| Formula | Space group | Theory | Result |
|---|---|---|---|
| Eu2NaTe3 | C2/c, #15 | r2SCAN+rVV10 | states at Fermi level with spin-orbit coupling 1.40 per eV per atom |
| Rb2Ni2US4 | C2/m | r2SCAN meta-GGA | states at Fermi level with spin-orbit coupling 0.52 per eV per atom |
| Cu2Ir7La3 | R-3m, #166 | r2SCAN meta-GGA | states at Fermi level with spin-orbit coupling 0.65 per eV per atom; cohesive energy with spin-orbit coupling 5.93 eV/atom |
| ZnPt5P | P4/mmm, #123 | r2SCAN meta-GGA | states at Fermi level with spin-orbit coupling 0.43 per eV per atom; cohesive energy with spin-orbit coupling 4.80 eV/atom |
| InPt6Y12 | Im-3, #204 | r2SCAN meta-GGA | states at Fermi level with spin-orbit coupling 0.81 per eV per atom |
| Ir2Hf2Mg | P4/mbm, #127 | r2SCAN meta-GGA | states at Fermi level with spin-orbit coupling 0.53 per eV per atom; cohesive energy with spin-orbit coupling 6.09 eV/atom |
| Sn3InPd12 | P4/mmm, #123 | r2SCAN meta-GGA | states at Fermi level with spin-orbit coupling 0.50 per eV per atom |
| RhMoTaHf | F-43m, #216 | r2SCAN meta-GGA | states at Fermi level with spin-orbit coupling 0.35 per eV per atom |
| Zn2Au | I4/mmm, #139 | r2SCAN meta-GGA | states at Fermi level with spin-orbit coupling 0.25 per eV per atom |
| Sc6SbSe5 | C2/m, #12 | r2SCAN meta-GGA | states at Fermi level with spin-orbit coupling 0.55 per eV per atom |
| Au2Pd7 | P-31m, #162 | r2SCAN meta-GGA | states at Fermi level with spin-orbit coupling 1.21 per eV per atom |
| Cu5AuZn6 | Cmmm | r2SCAN meta-GGA | states at Fermi level with spin-orbit coupling 0.24 per eV per atom |
| Al3Zn2Hf3 | Cmcm, #63 | r2SCAN meta-GGA | states at Fermi level with spin-orbit coupling 0.37 per eV per atom; cohesive energy with spin-orbit coupling 4.37 eV/atom |
| Sb2As | C2/m, #12 | r2SCAN+rVV10 | states at Fermi level with spin-orbit coupling 0.41 per eV per atom |
| Ni3Te2 | P21/m | r2SCAN meta-GGA | states at Fermi level with spin-orbit coupling 0.75 per eV per atom |
| TaAg2Se4 | P-42m, #111 | r2SCAN+rVV10 | states at Fermi level with spin-orbit coupling 0.79 per eV per atom |
| BiSc4PTe2 | P2/m, #10 | r2SCAN meta-GGA | states at Fermi level with spin-orbit coupling 0.53 per eV per atom |
| Ga6Ni6Hf | Immm, #71 | r2SCAN meta-GGA | states at Fermi level with spin-orbit coupling 0.52 per eV per atom |
| Sn3PtNi2La3 | P-62m, #189 | r2SCAN meta-GGA | states at Fermi level with spin-orbit coupling 0.26 per eV per atom |
| Mo3Nb2Ta2 | R-3m, #166 | r2SCAN meta-GGA | states at Fermi level with spin-orbit coupling 0.80 per eV per atom |
| Sn2Pd9Ni | P4/mmm, #123 | r2SCAN meta-GGA | states at Fermi level with spin-orbit coupling 0.68 per eV per atom |
| Yb2CuB2O6 | C2/m, #12 | r2SCAN meta-GGA | states at Fermi level with spin-orbit coupling 1.07 per eV per atom |
| Rh3Pt2Cu | C2/m | r2SCAN meta-GGA | states at Fermi level with spin-orbit coupling 1.19 per eV per atom; cohesive energy with spin-orbit coupling 5.01 eV/atom |
| In2Au8Mg | Immm, #71 | r2SCAN meta-GGA | states at Fermi level with spin-orbit coupling 0.32 per eV per atom |